Calculated properties

monoclinic LaCaBaN<sub>2</sub> in P2/m, no. 10 was studied in vdW-DF2, where its mean atomic volume equals 26.4 Å³/atom.

rhombohedral CrScSr<sub>3</sub>O<sub>6</sub> in R-3c, no. 167 was studied in r2SCAN+U, where its average on-site plus induced spin moment μ<sub>s</sub> per Cr equals 3 μB.